Calculated properties

Sr2InTaO6 (P2_1/c), In-on-Sr antisite / r2SCAN with HSE06 band edges / luminescence band width at 300 K for capture of a hole by the defect with charge -1 0.64 eV
Cs2CeW3O12 (R-3m) / DFT (r2SCAN) / computed lowest direct bandgap 2.13 eV / computed band gap with SOC 2.01 eV
SrCaLa2Te4 (P2/m) / r2SCAN+rVV10 / R(450 nm) 21 % / R(550 nm) 13 % / R(633 nm) 12 % / R(650 nm) 13 %
Eu (europium) (P6_3/mmc) / hybrid DFT (HSE06) / total magnetic moment per atom 7.83 μB/atom
ZrTaMn4 (R3m) / DFT (r2SCAN) / 4d orbital population per Zr atom (occupied states) 3.3 / Zr 4d-band center vs. EF (occupied states) -2.13 eV / 5d orbital population per Ta atom (occupied states) 4.1 / Ta 5d-band center vs. EF (occupied states) -2.04 eV / 3d orbital population per Mn atom (occupied states) 5.7 / Mn 3d-band center vs. EF (occupied states) -2.78 eV
CrGeMoO6 (P4_2nm) / r2SCAN+U / modulus of rigidity 130 GPa / Young's modulus E 332 GPa / Poisson's ratio σ 0.28 / volumetric mass density 5.76 g/cc / bulk modulus −V(∂P/∂V) 248 GPa / Ranganathan–Ostoja-Starzewski anisotropy index 1.1
ZnGaAlTe4 (I-4) / DFT (r2SCAN) / cell volume per atom 30.9 Å³/atom
As_Si at the TaSi2(10-10)/Si(001) interface, at a coverage of 1.12 × 10¹⁴ atoms cm⁻² / DFT (r2SCAN) (remark: the contact is strongly strained; an idealized interface; this method failed its lab check) / energy difference ΔE (Si site in the bulk-like region of TaSi2 minus main interfacial site) 1.01 eV
Co7Ni2 (P-31m) / DFT (r2SCAN) / modulus of rigidity 100 GPa / Young's modulus E 260 GPa
Ti2Ni (I4/mmm) / LAK (remark: doubtful: it includes the strain energy of another functional's geometry) / ΔEf -0.22 eV per atom; vs expt.: Ti2Ni (Fd-3m): formation enthalpy = -20 kcal/mol, or -0.289 eV/atom (298 K)
Li2Tl2STe3 (C2) / hybrid DFT (HSE06) / cell volume per atom 31.1 Å³/atom
TiV2C2 (Immm) / DFT (r2SCAN) / Ti-projected mean phonon frequency 262 cm^-1 / V-projected mean phonon frequency 302 cm^-1 / C-projected mean phonon frequency 641 cm^-1